First-principles data

Calculations on Sb4Te2S in R-3m with hybrid DFT (HSE06) yield a calculated band gap with SOC of 0.19 eV.